Cu2MgSnSe4 (space group I-42m, tetragonal), p-type transport by r2SCAN + SOC (remark: The undoped crystal's own electrons and holes change the coefficient by 10 μV/K or more up to 10¹⁸ per cm³ at 300 K, up to 10¹⁹ at 600 K and up to 10²⁰ at 900 K, and the second set's often at heavier doping and lower temperature too. Those values, of which some even have their sign reversed, hang on the gap, and on giving electrons and holes the same relaxation time. r2SCAN usually makes a gap too narrow. HSE06 gives these bands a gap of 0.91 eV) => maximum power factor divided by relaxation time at 300 K with a Seebeck coefficient magnitude of at least 100 μV/K 15 ×10¹⁰ W/(m K² s)